DFT results

SiCl2 (Pnma)
functional: r²SCAN+D3(BJ)
formation energy from the elements: -1.2 eV/atom

Ag3PSe4 (P-43m), no spin
functional: r²SCAN+rVV10
average volume per atom: 25 Å³ per atom

YAuF6 (P422)
functional: r²SCAN
average volume per atom: 15 Å³ per atom

Na5AgP2 (P63/mmc)
functional: r²SCAN
principal EFG component Vzz at the Ag site: -26.7 ×10²¹ V/m²
silver electric field gradient (EFG) asymmetry parameter: 0.00
principal EFG component Vzz at the P site: 1.91 ×10²¹ V/m²
phosphorus electric field gradient (EFG) asymmetry parameter: 0.00